First-principles data

According to r2SCAN, Fe6Ge2C [P4/mmm] has a width of hyperbolic range of 0.00 eV and a mean interband ε2 from 800 to 2500 nm of 34.

At the r2SCAN level, Ca2Mg2Al15 [R-3m] shows a width of hyperbolic range of 0.00 eV and a mean interband ε2 from 800 to 2500 nm of 78.

At the r2SCAN level, La3Ir2Zn9 [Immm] shows a width of hyperbolic range of 0.00 eV and a mean interband ε2 from 800 to 2500 nm of 46.

At the r2SCAN level, SnPd4Ca2Sb3 [P-4m2, tetragonal] shows a width of hyperbolic range of 0.00 eV and a mean interband ε2 from 800 to 2500 nm of 29.

According to r2SCAN, RuSrPF [P4/nmm, tetragonal] has a width of hyperbolic range of 0.41 eV and a mean interband ε2 from 800 to 2500 nm of 2.5.

According to r2SCAN, La2Mg4NiPd [Amm2] has a width of hyperbolic range of 0.00 eV and a mean interband ε2 from 800 to 2500 nm of 36.

According to r2SCAN, In3Nb12Ti [Pmmm, orthorhombic] has a width of hyperbolic range of 0.00 eV and a mean interband ε2 from 800 to 2500 nm of 57.

At the r2SCAN+rVV10 level, PtSrBaGe [R3m, rhombohedral] shows a width of hyperbolic range of 0.00 eV and a mean interband ε2 from 800 to 2500 nm of 28.

According to r2SCAN, Sn8InLa2 [P4/mmm, tetragonal] has a width of hyperbolic range of 0.00 eV and a mean interband ε2 from 800 to 2500 nm of 66.

At the r2SCAN level, Al7Ga2Y3 [Cmmm, orthorhombic] shows a width of hyperbolic range of 0.00 eV and a mean interband ε2 from 800 to 2500 nm of 45.

At the r2SCAN level, Ga6Y [P4/nbm, tetragonal] shows a width of hyperbolic range of 0.00 eV and a mean interband ε2 from 800 to 2500 nm of 42.

According to r2SCAN, Pd8Ge2Si [C2/m] has a width of hyperbolic range of 0.00 eV and a mean interband ε2 from 800 to 2500 nm of 25.

At the r2SCAN level, CaIn4 [Imma] shows a width of hyperbolic range of 0.00 eV and a mean interband ε2 from 800 to 2500 nm of 69.

According to r2SCAN, GaCuLa2 [P4/mmm, tetragonal] has a width of hyperbolic range of 0.00 eV and a mean interband ε2 from 800 to 2500 nm of 36.

At the r2SCAN level, Mo2Ta5 [P-1, triclinic] shows a width of hyperbolic range of 0.00 eV and a mean interband ε2 from 800 to 2500 nm of 32.

According to r2SCAN, Sn4Zn3IrSr2 [P-4m2, tetragonal] has a width of hyperbolic range of 0.00 eV and a mean interband ε2 from 800 to 2500 nm of 30.

According to r2SCAN, RhAu2Zn8 [C2/m] has a width of hyperbolic range of 0.00 eV and a mean interband ε2 from 800 to 2500 nm of 43.

According to r2SCAN, TiZr2N3 [Immm, orthorhombic] has a width of hyperbolic range of 0.00 eV and a mean interband ε2 from 800 to 2500 nm of 7.9.

At the r2SCAN+rVV10 level, Sn6PTe3Se2 [C2/m, monoclinic] shows a width of hyperbolic range of 0.00 eV and a mean interband ε2 from 800 to 2500 nm of 18.

At the r2SCAN level, Pt5Y3 [Cmcm, orthorhombic] shows a width of hyperbolic range of 0.00 eV and a mean interband ε2 from 800 to 2500 nm of 35.

At the r2SCAN level, YPdPtAl [P63mc] shows a width of hyperbolic range of 0.00 eV and a mean interband ε2 from 800 to 2500 nm of 39.

At the r2SCAN+rVV10 level, SrCuBiAs [P4/nmm] shows a width of hyperbolic range of 0.99 eV and a mean interband ε2 from 800 to 2500 nm of 11.

According to r2SCAN, Mg11Ca3 [Immm, orthorhombic] has a width of hyperbolic range of 0.00 eV and a mean interband ε2 from 800 to 2500 nm of 50.

At the r2SCAN level, Zn2Cu2Ca [I4/mmm, tetragonal] shows a width of hyperbolic range of 0.00 eV and a mean interband ε2 from 800 to 2500 nm of 45.